| compound | space group | theory | unit cell volume [Å³] | number of formula units Z |
|---|---|---|---|---|
| Sr2MgCd3Sb2Bi2 | Cm | PET-OMat-S (machine-learned potential) | 646.2 | 2 |